Calculated properties

LiNaO2Zn (P3m1, No. 156); DFT (r2SCAN); calculated least direct gap 2.31 eV
AcAlF6 (R-3m, No. 166); hybrid DFT (HSE06); calculated least direct gap 9.95 eV
AsBa2P5 (P1, No. 1); hybrid DFT (HSE06); calculated least direct gap 0.54 eV
KLiTe (P-6m2, No. 187); hybrid DFT (HSE06); calculated least direct gap 3.05 eV